## LuCsTe2 [P63/mmc]
r²SCAN+rVV10 results
hole effective mass mh* in the (001) plane: 0.41 m0

## WHf3S6Se2 [C2/m]
rev-vdW-DF2 results
ΔHf: -1.30 eV atom⁻¹

## ZnPdBa [P-6m2]
r²SCAN results
450 nm reflectance: 44 %
550 nm reflectance: 55 %
633 nm reflectance: 56 %
650 nm reflectance: 55 %

## Sn3Pb3SeS5 [Cm]
r²SCANh results
calculated energy band gap: 1.07 eV